formula; symmetry; functional; result
Mo₅Zr; P4/mmm, #123; r²SCAN; unit cell volume (6 atoms) 99.39 Å³
Sc2RhAl; Fm-3m; r²SCAN; "unit cell volume 287.8 Å³; number of atoms in the cell 16; volume per atom 17.99 Å³"